Au7CuPd (P-31m) | PET-OMAD-S (machine-learned potential) | cell volume: 290.1 Å³ | number of formula units Z: 2
MoSe4W (Pmma) | r2SCAN+rVV10 | cell volume (12 atoms): 248.0 Å³
BaH6NiZn (P-6m2) | PBEsol | cell volume (9 atoms): 88.79 Å³
STeW (P-6m2) | LDA | cell volume: 122.1 Å³ | number of formula units Z: 2
Zr3NbSe8 (R-3m) | r2SCAN+rVV10 | cell volume (hexagonal axes, Z = 3): 911.5 Å³
zirconium carbide (ZrC) (P6_3mc) | PBE | cell volume: 196.8 Å³ | number of formula units Z: 6
ErFS (P4/nmm) | SevenNet-0 (machine-learned potential) (remark: not the ground state) | cell volume: 95.93 Å³ | number of formula units Z: 2
EuTl2Y (P4/mmm) | r2SCAN | cell volume: 115.8 Å³ | number of formula units Z: 1
AgBaGaMg (R3m) | PBEsol | cell volume (hexagonal axes, Z = 3): 328.4 Å³
HfZr2Cu (P4/mmm) | r2SCAN | cell volume (Z = 1): 79.94 Å³
CdCu2Se2SiTe2 (Fmm2) | r2SCAN+rVV10 | cell volume: 792.6 Å³ | number of atoms in the cell: 32
Ca2SnPtO6 (C2/m) | PET-OMAD-S (machine-learned potential) | cell volume: 234.7 Å³ | number of formula units Z: 2
Ge2Mn13 (P-1) | r2SCAN+rVV10 | cell volume: 215.1 Å³ | number of atoms in the cell: 15 | volume per atom: 14.34 Å³
BiCu2Te4Y (P2/m) | AM05 | cell volume (Z = 1): 222.8 Å³
Ir2PtSc4 (R-3m) | HSE06 | cell volume (hexagonal axes, Z = 3): 393.8 Å³
Cu2FeGaTe4 (P-4m2) | r2SCAN+rVV10 | cell volume: 211.1 Å³ | number of atoms in the cell: 8